Simulation summary

RbMo5O8 (C2/m); r2SCAN+U; mean surface energy of the equilibrium shape 1.11 J/m²; share of the equilibrium shape on its main form of face 34 %